Calculated properties

| compound | space group | theory | remark | magnetic moment [μB/formula unit] |
|---|---|---|---|---|
| UCo₂In | Fm3̄m | DFT (r2SCAN) | doubtful; another spin order may be lower | 2.25 |
| Fe5Pt4Ni | P4/mmm | OFR2 | another spin order may be lower | 16.69 |